Calculated properties

r²SCAN with independent particles and HSE06's gap, at long wavelengths predicts that Li2BaGeTe4 (I-42m) has a long-wave birefringence by independent particles of 0.058 and a long-wave refractive index by independent particles of 2.57.